First-principles data

We ran DFT (r2SCAN) on IrLa$_2$Pt$_3$Si$_4$ (#115) and found that its electric field gradient (EFG) V$_{zz}$ at lanthanum nuclei is 4.67 ×10²¹ V/m², its La quadrupolar asymmetry parameter η$_Q$ is 0.30, its unsigned quadrupole coupling constant (QCC) of La is 23.3 MHz and its La NQR frequency ν$_{NQR}$ (highest line) is 4.94 MHz.

When Pb4Te3I2 (C2/m) is calculated with r2SCAN+rVV10, the electric field gradient (EFG) V$_{zz}$ at iodine nuclei is 10.5 ×10²¹ V/m², the I quadrupolar asymmetry parameter η$_Q$ is 0.33, the unsigned quadrupole coupling constant (QCC) of I is 174 MHz and the I NQR frequency ν$_{NQR}$ (highest line) is 51.3 MHz.

When AlGeMo (#153) is calculated with DFT (r2SCAN), the electric field gradient (EFG) V$_{zz}$ at molybdenum nuclei is -5.18 ×10²¹ V/m², the Mo quadrupolar asymmetry parameter η$_Q$ is 0.09, the unsigned quadrupole coupling constant (QCC) of Mo is 2.75 MHz, the Mo NQR frequency ν$_{NQR}$ (highest line) is 0.825 MHz, the electric field gradient (EFG) V$_{zz}$ at aluminum nuclei is -2.35 ×10²¹ V/m² and the Al quadrupolar asymmetry parameter η$_Q$ is 0.25.

When Ag$_2$GaZn$_2$ (#127) is calculated with DFT (r2SCAN), the electric field gradient (EFG) V$_{zz}$ at silver nuclei is 5.23 ×10²¹ V/m², the Ag quadrupolar asymmetry parameter η$_Q$ is 0.20, the electric field gradient (EFG) V$_{zz}$ at zinc nuclei is 5.56 ×10²¹ V/m², the Zn quadrupolar asymmetry parameter η$_Q$ is 0.24, the unsigned quadrupole coupling constant (QCC) of Zn is 16.4 MHz and the Zn NQR frequency ν$_{NQR}$ (highest line) is 4.87 MHz.

When BiNRhSr$_2$ (#123) is calculated with r2SCAN+rVV10, the electric field gradient (EFG) V$_{zz}$ at strontium nuclei is -3.85 ×10²¹ V/m², the Sr quadrupolar asymmetry parameter η$_Q$ is 0.74, the unsigned quadrupole coupling constant (QCC) of Sr is 28.4 MHz, the Sr NQR frequency ν$_{NQR}$ (highest line) is 4.52 MHz, the electric field gradient (EFG) V$_{zz}$ at rhodium nuclei is -15.8 ×10²¹ V/m² and the Rh quadrupolar asymmetry parameter η$_Q$ is 0.00.

When AlGaSe$_2$ (#140) is calculated with DFT (r2SCAN), the electric field gradient (EFG) V$_{zz}$ at gallium nuclei is -0.67 ×10²¹ V/m², the Ga quadrupolar asymmetry parameter η$_Q$ is 0.00, the unsigned quadrupole coupling constant (QCC) of Ga is 2.77 MHz, the Ga NQR frequency ν$_{NQR}$ (highest line) is 1.39 MHz, the electric field gradient (EFG) V$_{zz}$ at aluminum nuclei is -0.63 ×10²¹ V/m² and the Al quadrupolar asymmetry parameter η$_Q$ is 0.00.

When AuBa$_4$Cu (#14) is calculated with DFT (r2SCAN), the electric field gradient (EFG) V$_{zz}$ at copper nuclei is -0.87 ×10²¹ V/m², the Cu quadrupolar asymmetry parameter η$_Q$ is 0.47, the unsigned quadrupole coupling constant (QCC) of Cu is 4.62 MHz and the Cu NQR frequency ν$_{NQR}$ (highest line) is 2.39 MHz.

When AgMgY$_3$ (#63) is calculated with DFT (r2SCAN), the electric field gradient (EFG) V$_{zz}$ at magnesium nuclei is -0.39 ×10²¹ V/m², the unsigned quadrupole coupling constant (QCC) of Mg is 1.89 MHz and the Mg NQR frequency ν$_{NQR}$ (highest line) is 0.566 MHz.

We ran DFT (r2SCAN) on Al$_3$Sc$_{12}$Ti (#123) and found that its electric field gradient (EFG) V$_{zz}$ at titanium nuclei is -1.76 ×10²¹ V/m², its Ti quadrupolar asymmetry parameter η$_Q$ is 0.00, its unsigned quadrupole coupling constant (QCC) of Ti is 10.5 MHz and its Ti NQR frequency ν$_{NQR}$ (highest line) is 2.25 MHz.

We ran r2SCAN+rVV10 on CdHgO$_8$Re$_2$ (#12) and found that its electric field gradient (EFG) V$_{zz}$ at cadmium nuclei is 5.36 ×10²¹ V/m², its Cd quadrupolar asymmetry parameter η$_Q$ is 0.40, its unsigned quadrupole coupling constant (QCC) of Re is 24.8 MHz and its Re NQR frequency ν$_{NQR}$ (highest line) is 6.61 MHz.

We ran r2SCAN+rVV10 on Sr2CuZrSe5 (Cmc21) and found that its electric field gradient (EFG) V$_{zz}$ at copper nuclei is -2.25 ×10²¹ V/m², its Cu quadrupolar asymmetry parameter η$_Q$ is 0.49, its unsigned quadrupole coupling constant (QCC) of Cu is 12.0 MHz, its Cu NQR frequency ν$_{NQR}$ (highest line) is 6.22 MHz, its electric field gradient (EFG) V$_{zz}$ at zirconium nuclei is -4.75 ×10²¹ V/m² and its Zr quadrupolar asymmetry parameter η$_Q$ is 0.21.

When Ag$_4$Al$_2$Mg (#166) is calculated with DFT (r2SCAN), the electric field gradient (EFG) V$_{zz}$ at magnesium nuclei is -0.74 ×10²¹ V/m², the Mg quadrupolar asymmetry parameter η$_Q$ is 0.00, the unsigned quadrupole coupling constant (QCC) of Mg is 3.56 MHz, the Mg NQR frequency ν$_{NQR}$ (highest line) is 1.07 MHz, the electric field gradient (EFG) V$_{zz}$ at aluminum nuclei is 1.17 ×10²¹ V/m² and the Al quadrupolar asymmetry parameter η$_Q$ is 0.00.

We ran DFT (r2SCAN) on Sr4Pd3Cu (Pmm2) and found that its electric field gradient (EFG) V$_{zz}$ at copper nuclei is 4.43 ×10²¹ V/m², its Cu quadrupolar asymmetry parameter η$_Q$ is 0.75, its unsigned quadrupole coupling constant (QCC) of Cu is 23.5 MHz and its Cu NQR frequency ν$_{NQR}$ (highest line) is 12.8 MHz.

When Ba$_2$K$_2$NpO$_6$ (#12) is calculated with r2SCAN+U, the electric field gradient (EFG) V$_{zz}$ at potassium nuclei is -3.89 ×10²¹ V/m², the K quadrupolar asymmetry parameter η$_Q$ is 0.14, the unsigned quadrupole coupling constant (QCC) of K is 5.67 MHz, the K NQR frequency ν$_{NQR}$ (highest line) is 2.85 MHz, the electric field gradient (EFG) V$_{zz}$ at barium nuclei is 17.0 ×10²¹ V/m² and the Ba quadrupolar asymmetry parameter η$_Q$ is 0.47.

We ran DFT (r2SCAN) on BaCuPd$_4$Sb$_2$ (#166) and found that its electric field gradient (EFG) V$_{zz}$ at barium nuclei is -5.48 ×10²¹ V/m², its Ba quadrupolar asymmetry parameter η$_Q$ is 0.00, its unsigned quadrupole coupling constant (QCC) of Ba is 31.3 MHz, its Ba NQR frequency ν$_{NQR}$ (highest line) is 15.6 MHz, its electric field gradient (EFG) V$_{zz}$ at copper nuclei is -1.22 ×10²¹ V/m² and its Cu quadrupolar asymmetry parameter η$_Q$ is 0.00.

We ran r2SCAN+rVV10 on Cl$_6$ReSr (#148) and found that its electric field gradient (EFG) V$_{zz}$ at strontium nuclei is 0.015 ×10²¹ V/m², its Sr quadrupolar asymmetry parameter η$_Q$ is 0.98, its unsigned quadrupole coupling constant (QCC) of Sr is 0.113 MHz, its Sr NQR frequency ν$_{NQR}$ (highest line) is 0.017 MHz, its electric field gradient (EFG) V$_{zz}$ at rhenium nuclei is -0.54 ×10²¹ V/m² and its Re quadrupolar asymmetry parameter η$_Q$ is 0.10.

When F$_8$Na$_2$PuSr (#119) is calculated with r2SCAN+U, the electric field gradient (EFG) V$_{zz}$ at strontium nuclei is -1.84 ×10²¹ V/m², the Sr quadrupolar asymmetry parameter η$_Q$ is 0.49, the unsigned quadrupole coupling constant (QCC) of Sr is 13.5 MHz, the Sr NQR frequency ν$_{NQR}$ (highest line) is 2.21 MHz, the electric field gradient (EFG) V$_{zz}$ at fluorine nuclei is 4.77 ×10²¹ V/m² and the F quadrupolar asymmetry parameter η$_Q$ is 0.09.

We ran r2SCAN+rVV10 on AgCl$_6$RbSb (#149) and found that its electric field gradient (EFG) V$_{zz}$ at rubidium nuclei is -1.52 ×10²¹ V/m², its Rb quadrupolar asymmetry parameter η$_Q$ is 0.00, its unsigned quadrupole coupling constant (QCC) of Rb is 4.91 MHz, its Rb NQR frequency ν$_{NQR}$ (highest line) is 2.46 MHz, its electric field gradient (EFG) V$_{zz}$ at silver nuclei is 2.16 ×10²¹ V/m² and its Ag quadrupolar asymmetry parameter η$_Q$ is 0.00.

We ran DFT (r2SCAN) on MnN$_4$SrY$_2$ (#63) and found that its electric field gradient (EFG) V$_{zz}$ at manganese nuclei is 3.95 ×10²¹ V/m², its Mn quadrupolar asymmetry parameter η$_Q$ is 0.22, its unsigned quadrupole coupling constant (QCC) of Mn is 31.5 MHz and its Mn NQR frequency ν$_{NQR}$ (highest line) is 9.36 MHz.

We ran r2SCAN+rVV10 on BaBiPt$_2$Sn (#11) and found that its electric field gradient (EFG) V$_{zz}$ at barium nuclei is 3.36 ×10²¹ V/m², its Ba quadrupolar asymmetry parameter η$_Q$ is 0.44, its unsigned quadrupole coupling constant (QCC) of Ba is 19.2 MHz, its Ba NQR frequency ν$_{NQR}$ (highest line) is 9.90 MHz, its electric field gradient (EFG) V$_{zz}$ at tin nuclei is -8.39 ×10²¹ V/m² and its Sn quadrupolar asymmetry parameter η$_Q$ is 0.58.

When AgBiO(AsO4) (C2/c) is calculated with DFT (r2SCAN), the electric field gradient (EFG) V$_{zz}$ at silver nuclei is 10.8 ×10²¹ V/m², the Ag quadrupolar asymmetry parameter η$_Q$ is 0.88, the electric field gradient (EFG) V$_{zz}$ at bismuth nuclei is -42.5 ×10²¹ V/m², the Bi quadrupolar asymmetry parameter η$_Q$ is 0.28, the unsigned quadrupole coupling constant (QCC) of Bi is 433 MHz and the Bi NQR frequency ν$_{NQR}$ (highest line) is 71.7 MHz.

When LiScSi$_2$Sr$_2$ (#72) is calculated with DFT (r2SCAN), the electric field gradient (EFG) V$_{zz}$ at lithium nuclei is -0.091 ×10²¹ V/m², the Li quadrupolar asymmetry parameter η$_Q$ is 0.80, the unsigned quadrupole coupling constant (QCC) of Li is 0.088 MHz, the Li NQR frequency ν$_{NQR}$ (highest line) is 0.048 MHz, the electric field gradient (EFG) V$_{zz}$ at strontium nuclei is 1.73 ×10²¹ V/m² and the Sr quadrupolar asymmetry parameter η$_Q$ is 0.11.

When CFeRu$_2$Sc (#123) is calculated with DFT (r2SCAN), the electric field gradient (EFG) V$_{zz}$ at ruthenium nuclei is -5.68 ×10²¹ V/m², the Ru quadrupolar asymmetry parameter η$_Q$ is 0.34, the unsigned quadrupole coupling constant (QCC) of Ru is 63.2 MHz, the Ru NQR frequency ν$_{NQR}$ (highest line) is 18.5 MHz, the electric field gradient (EFG) V$_{zz}$ at carbon nuclei is -0.15 ×10²¹ V/m² and the C quadrupolar asymmetry parameter η$_Q$ is 0.00.

We ran DFT (r2SCAN) on Ag$_4$Ca$_2$In$_3$ (#164) and found that its electric field gradient (EFG) V$_{zz}$ at calcium nuclei is 0.20 ×10²¹ V/m², its Ca quadrupolar asymmetry parameter η$_Q$ is 0.00, its unsigned quadrupole coupling constant (QCC) of Ca is 0.196 MHz and its Ca NQR frequency ν$_{NQR}$ (highest line) is 0.042 MHz.